Computed values

Calculations on MnCu3 intermetallic (space group No. 221) with r2SCAN, Reuss's bound at 300 K yield a Reuss bulk modulus at 300 K by r2SCAN of 126.9 GPa.
With strained cells' stresses (r2SCAN+rVV10), we obtain for chalcopyrite MgSnAs2 (space group No. 122) (temperature: 600, bands: hse06, carriers: electrons, doping: 19) a longitudinal modulus, as AMSET was given it of 88 GPa.
Calculations on Rb2S (rubidium sulfide) (space group No. 62) (wavelength: 266, thickness: 1000, diameter: 30, bias: 2, gap: G0W0, bands: semilocal) with AMSET (on r2SCAN's bands) yield a mobility of electrons in the photodiode of 25.8 cm²/(V s) and a mobility of holes in the photodiode of 1.0 cm²/(V s).
Calculations on C6H6O7 (space group P212121) with DD-r2SCANH yield a calculated smallest direct gap of 9.063 eV.
With r2SCAN+rVV10, we obtain for MoO3 (space group Cmcm) a hole density of states mass of 5.8 m_e, an effective density of valence states at 300 K of 3.5e+20 per cm³ and a distance to the next valence band of 0.00 eV.
With r2SCAN+rVV10, we obtain for Rb3KIn2Br6 (rubidium potassium indium bromide) (space group No. 12) an energy above hull of 40 meV/atom, a cohesive energy of 3.00 eV/atom and a density of 3.69 g/cm³.
Calculations on Ir2(SO4)3 (space group No. 148) with r²SCAN yield an electron density of states mass of 10 m_e, an effective density of conduction states at 300 K of 8.1e+20 per cm³, a distance to the next conduction band of 0.00 eV, a hole mass of 16 m_e, a hole density of states mass of 20 m_e and an effective density of valence states at 300 K of 2.2e+21 per cm³.
With r2SCAN+rVV10, we obtain for glassy Se60Ga28Sb12 (remark: a learned potential made the glass; its conductivities tend to be high) a Cahill-Pohl minimum thermal conductivity at 300 K of 0.35 W/(m K), a Cahill-Pohl minimum thermal conductivity at high temperature of 0.36 W/(m K), a longitudinal speed of sound of 2.77 km/s and a transverse speed of sound of 1.55 km/s.